First-principles data

BC$_3$ (P6$_3$/mmc, No. 194) by r2SCAN+rVV10 => cell volume V 160.8 Å³, number of formula units Z 4
Mn$_3$Co$_4$Ga (I4$_1$/amd, No. 141) by MACE-MPA-0 (machine-learned potential) => cell volume V (Z = 4) 381.0 Å³
Ga$_3$Al$_2$N$_3$As$_2$ (R3m, No. 160) by r2SCAN => cell volume V (hexagonal axes) 454.9 Å³, number of atoms in the cell 30
TiAl (C2/m, No. 12) by PBEsol => cell volume V (8 atoms) 127.0 Å³, volume per atom 15.87 Å³
Fe (Fm-3m, No. 225) by r2SCAN (remark: doubtful) => cell volume V 48.56 Å³, number of atoms in the cell 4, volume per atom 12.14 Å³
HfZrTiN3 (P3m1) by MACE-MPA-0 (machine-learned potential) => cell volume V (12 atoms) 134.5 Å³
VCrC (P21212) by r2SCAN => cell volume V (12 atoms) 122.9 Å³, volume per atom 10.24 Å³
Nb$_2$Zn (P4/nmm, No. 129) by PET-OMAD-S (machine-learned potential) => cell volume V 99.71 Å³, number of atoms in the cell 6
HfOsSi (P-62m, No. 189) by PET-OMAD-S (machine-learned potential) => cell volume V (Z = 3) 138.6 Å³, volume per atom 15.40 Å³
Cs$_3$MgI$_4$Br (I4/mcm, No. 140) by r2SCAN+rVV10 => cell volume V (36 atoms) 1614 Å³
Ag$_2$TaPO$_6$ (C2/m, No. 12) by HSE06 => cell volume V 553.7 Å³, number of atoms in the cell 40
Zr$_2$LiS$_4$ (P2/m, No. 10) by MACE-MPA-0 (machine-learned potential) => cell volume V 145.7 Å³, number of formula units Z 1